Task: estimate the r2SCAN result for CsZnGaSe3 [Amm2].
Answer: unit-cell volume 1374 Å³ and number of atoms in the cell 48

Task: estimate the r2SCAN result for KAuF6 [R-3m].
Answer: unit-cell volume (hexagonal axes) 363.0 Å³ and number of formula units Z 3

Task: estimate the SevenNet-0 (machine-learned potential) result for Ge-I.
Answer: unit-cell volume 190.2 Å³, number of atoms in the cell 8 and volume per atom 23.77 Å³

Q: What does PBEsol give for In6P3Sb2As [P31m]?
A: The unit-cell volume is 344.8 Å³, the number of atoms in the cell is 12 and the volume per atom is 28.73 Å³.

Task: estimate the PBEsol result for GaB3Sb4 [Amm2].
Answer: unit-cell volume (16 atoms) 326.2 Å³

Q: What does rigid-ion Morse (force field) give for Zn4GeSiO8 [I-4]?
A: The unit-cell volume is 327.7 Å³ and the number of formula units Z is 2.

Q: What does LDA give for Li2In2GeSe6 [Cc]?
A: The unit-cell volume is 1070 Å³, the number of formula units Z is 4 and the volume per atom is 24.31 Å³.

Task: estimate the r2SCAN result for Al3Ga3P4As2 [P3m1].
Answer: unit-cell volume 253.9 Å³ and number of formula units Z 1